Computed values

| Compound | Symmetry | System | Functional | WF [eV] |
|---|---|---|---|---|
| MnSnSb2O8 | Cmmm | (110) surface, terminated by 2 O over MnSn | DFT (r2SCAN) | 6.3 |
| V3Re | Fm-3m | (110) surface | DFT (r2SCAN) | 4.8 |
| SrPd2Al5 intermetallic | Immm | (100) surface | DFT (r2SCAN) | 4.0 |
| RhNiZn2 | Fm-3m | (110) surface, 8.2 Å film | hybrid DFT (HSE06) | 4.6 |
| Ca3Pd2Ag intermetallic | P4/mmm | (001) surface, terminated by a half-occupied layer of Ag over Ca | DFT (r2SCAN) | 3.8 |
| Fe6Ge5 | C2/m | (001) surface, ending in half a plane of Fe over 2 Ge | DFT (r2SCAN) | 4.4 |
| niobium iron boride (Nb2FeB2) | P4/mbm | (310) surface | DFT (r2SCAN) | 4.3 |
| Sc3GaN | Pm-3m | (210) surface | r2SCAN+rVV10 | 3.4 |
| LaIn3 intermetallic | Pm-3m | (100) surface, terminated by 2 In over LaIn | DFT (r2SCAN) | 4.0 |
| HfMoZn4 intermetallic | F-43m | (100) surface | DFT (r2SCAN) | 4.3 |
| magnesium yttrium nickel silicide (MgYNi2Si2) | P-3m1 | (10-10) surface, thickness t = 13.9 Å | DFT (r2SCAN) | 4.7 |
| MoZn6 intermetallic | Fm-3m | (110) surface, terminated by MoZn2 over 4 Zn | DFT (r2SCAN) | 3.4 |